DFT results

We ran DFT-r2SCAN on Sr2Ta2O5N (space group P4/mmm) and found that its unscreened intraband plasma energy is 3.84 eV, its lowest principal unscreened plasma frequency is 3.76 eV, its position of the lowest plasmon resonance is 1.72 eV, its width of the transparency window above the plasmon is 2.14 eV, its fraction of incident sunlight absorbed by an opaque specimen is 54 % and its visible light transmittance of a 10 nm film is 94 %.

We ran DFT-r2SCAN on Al2CuMo (space group Cmmm) and found that its unscreened intraband plasma energy is 5.46 eV, its lowest principal unscreened plasma frequency is 5.20 eV, its position of the lowest plasmon resonance is 18.53 eV, its fraction of incident sunlight absorbed by an opaque specimen is 42 %, its visible light transmittance of a 10 nm film is 22 % and its width of the hyperbolic region is 0.00 eV.

When Pd4Cu3As2 (space group P-3m1) is calculated with DFT-r2SCAN, the unscreened intraband plasma energy is 5.34 eV, the lowest principal unscreened plasma frequency is 3.43 eV, the position of the lowest plasmon resonance is 12.99 eV, the localized surface plasmon resonance quality factor −ε_1/ε_2 at 633 nm is 0.16, the fraction of incident sunlight absorbed by an opaque specimen is 38 % and the visible light transmittance of a 10 nm film is 29 %.

We ran DFT-r2SCAN on Cu2MgZn (space group P4/mmm) and found that its unscreened intraband plasma energy is 8.72 eV, its lowest principal unscreened plasma frequency is 8.49 eV, its position of the lowest plasmon resonance is 12.66 eV, its localized surface plasmon resonance quality factor −ε_1/ε_2 at 633 nm is 1.4, its fraction of incident sunlight absorbed by an opaque specimen is 22 % and its visible light transmittance of a 10 nm film is 38 %.

When AuCuLa2Pt (space group P21/m) is calculated with DFT-r2SCAN, the unscreened intraband plasma energy is 3.04 eV, the lowest principal unscreened plasma frequency is 2.57 eV, the position of the lowest plasmon resonance is 11.99 eV, the localized surface plasmon resonance quality factor −ε_1/ε_2 at 633 nm is 0.20, the fraction of incident sunlight absorbed by an opaque specimen is 42 % and the visible light transmittance of a 10 nm film is 34 %.

We ran DFT-r2SCAN on AgAuBi (space group P4/nmm) and found that its unscreened intraband plasma energy is 6.75 eV, its lowest principal unscreened plasma frequency is 6.20 eV, its position of the lowest plasmon resonance is 10.67 eV, its localized surface plasmon resonance quality factor −ε_1/ε_2 at 633 nm is 1.3, its fraction of incident sunlight absorbed by an opaque specimen is 23 % and its visible light transmittance of a 10 nm film is 23 %.

We ran DFT-r2SCAN on AuRu2Ti3 (space group P4/mmm) and found that its unscreened intraband plasma energy is 4.11 eV, its lowest principal unscreened plasma frequency is 3.47 eV, its position of the lowest plasmon resonance is 11.44 eV, its fraction of incident sunlight absorbed by an opaque specimen is 43 %, its visible light transmittance of a 10 nm film is 19 % and its width of the hyperbolic region is 0.00 eV.

When CuIrTe4 (space group C2/m) is calculated with r²SCAN+rVV10, the unscreened intraband plasma energy is 3.82 eV, the lowest principal unscreened plasma frequency is 2.47 eV, the position of the lowest plasmon resonance is 18.73 eV, the localized surface plasmon resonance quality factor −ε_1/ε_2 at 633 nm is 0.22, the fraction of incident sunlight absorbed by an opaque specimen is 41 % and the visible light transmittance of a 10 nm film is 25 %.